Simulation summary

Q: What does r2SCAN meta-GGA give for La4N2S3 (space group C2/c) (at 300 K)?
A: The cubic forces at classical thermal displacements percent of harmonic is 15, the four phonon percent of heat carrying phonons scattering is 13 and the tunnelling percent of conductivity is 14.

Q: What does r2SCAN meta-GGA give for Mg2N3W (space group C2/c, #15)?
A: The energy of formation is -0.94 eV/atom.